Computed values

P2O5 (Fdd2), electrons; HSE06+SOC; thermopower at 900 K for a doping level of 1e+18 cm⁻³ -558 μV/K; thermopower at 900 K for a doping level of 1e+19 cm⁻³ -361 μV/K; thermopower at 900 K for a doping level of 1e+20 cm⁻³ -176 μV/K
Fm-3m BaF2(110) on Fm-3m PbF2(110), fit 2; r2SCAN+rVV10; ideal work of separation (W_sep) 1.02 J/m^2; d_min (film–substrate) 2.58 Å; interface dipole potential step ΔV -1.05 eV
ScAl2N3 (I-4m2), -0.75% uniaxial strain along [100]; PBEsol; lowest ω_opt(Γ) (< 0 if imaginary) 203.0 cm⁻¹; lattice thermal conductivity at 300 K, averaged over x, y and z 90.69 W/(m K); lattice thermal conductivity perpendicular to the c axis at 300 K 112.7 W/(m K); lattice thermal conductivity (κxx + κyy + κzz)/3 at 300 K with one isotope per element 90.76 W/(m K)
Lu2Hf2O7 (C2/m); r2SCAN; V/N 16 Å^3/atom
trigonal LaYCu₂GeSi (P3m1); r2SCAN; L* 71; a* value 6; CIE b* 8; C* (CIELAB color) 10
C14H6N6Se (P-1); r2SCAN+D4; shear modulus G 7 GPa; modulus of elasticity 17 GPa
rhombohedral MgCo₃Si₇ (R3̄c); r2SCAN; magnitude of the Co quadrupole coupling constant 30.8 MHz; highest nuclear quadrupole resonance frequency of cobalt 6.53 MHz
cubic Mn₃AuN (Pm3̄m); r2SCAN; saturation magnetization 1.98 T; spin polarization ratio at the Fermi level -19 %
C10H4N2S6 (P-1); r2SCAN+rVV10; single-crystal elastic constant C45 -1.6 GPa; single-crystal elastic constant C46 0.0 GPa; single-crystal elastic constant C56 -2.1 GPa
rhombohedral ordered Ga₀.₅Al₀.₅Te (R3m); HSE06; calculated VBM–CBM gap 1.4 eV
half-Heusler TiPtGe; r2SCAN (remark: without LO-TO splitting); highest optical phonon frequency at Γ 248 cm⁻¹
trigonal Li₆CeU₂N₆ (P3̄); r2SCAN; magnetic moment at the Ce site 0.83 μ_B; magnetic moment at the U site 1.32 μ_B; magnetic moment at the N site -0.07 μ_B
h-YMnO₃ (P6₃cm), r2SCAN+U relaxed structure; CAM-B3LYP; calculated VBM–CBM gap 5.9 eV; vs experiment: optical gap 1.28 eV (hexagonal, single crystal, 298 K, absorption edge)
parawollastonite (CaSiO3) (P21/c), (100) surface, ending in O over Si, 2 O and O; r2SCAN; E_surf 1.2 J/m^2
C14H12ClNO (Pc); r2SCAN+rVV10; magnitude of the N quadrupole coupling constant 3.65 MHz; highest nuclear quadrupole resonance frequency of nitrogen 2.80 MHz; electric field gradient Vzz at Cl 34.8 ×10²¹ V/m²; EFG asymmetry parameter η at the Cl site 0.09; magnitude of the Cl quadrupole coupling constant 68.8 MHz; highest nuclear quadrupole resonance frequency of chlorine 34.5 MHz
β-V₂N (P3̄1m); r2SCAN; mean Bader charge on vanadium atoms 0.89 e; mean Bader charge on nitrogen atoms -1.78 e
monoclinic ordered BeHgSe₁.₅S₀.₅ (Pm); r2SCAN; average nearest-neighbor distance around S (CN = 2) 2.107 Å; average nearest-neighbor distance around Se (CN = 2) 2.275 Å
cubic Zn₄OS₃ (P4̄3m); r2SCAN; electric field gradient Vzz at Zn -1.02 ×10²¹ V/m²; EFG asymmetry parameter η at the Zn site 0.00; magnitude of the Zn quadrupole coupling constant 3.02 MHz; highest nuclear quadrupole resonance frequency of zinc 0.907 MHz; electric field gradient Vzz at O 0.00 ×10²¹ V/m²; electric field gradient Vzz at S -5.42 ×10²¹ V/m²
tetragonal Hf₂Sn (I4/mmm), +3% (001) biaxial strain, out-of-plane dimension fixed; MN15-L; mean carrier speed at the Fermi energy 3.525 10⁵ m/s
monoclinic CaCoTeO₆ (C2); r2SCAN+U; Ca a-axis RMS displacement at 298 K 0.087 Å; b-axis RMS displacement of Ca at 298 K 0.087 Å; r.m.s. amplitude of thermal vibration of Ca along the c-axis at T = 298 K 0.074 Å; Co a-axis RMS displacement at 298 K 0.056 Å; b-axis RMS displacement of Co at 298 K 0.057 Å; r.m.s. amplitude of thermal vibration of Co along the c-axis at T = 298 K 0.071 Å
triclinic Pd₃(AsO₄)₂ (P1̄), 600 K; r2SCAN; κ-weighted median phonon group velocity for transport along the least conductive direction 1.3 km s⁻¹; median lifetime of phonons carrying heat along the worst-conducting direction 10 ps
orthorhombic HfTaNb₆ (Amm2); r2SCAN; width of the hyperbolic region 0.00 eV; average interband contribution to Im(ε) in the 800–2500 nm range 45
tetragonal CaPdPtGe₂ (P4/nmm); r2SCAN; B0 111 GPa
trigonal Y₂PdGa₆ (P3̄m1); r2SCAN; electric field gradient Vzz at Y 3.84 ×10²¹ V/m²; EFG asymmetry parameter η at the Y site 0.00; electric field gradient Vzz at Pd 0.58 ×10²¹ V/m²; EFG asymmetry parameter η at the Pd site 0.00; magnitude of the Pd quadrupole coupling constant 9.29 MHz; highest nuclear quadrupole resonance frequency of palladium 2.79 MHz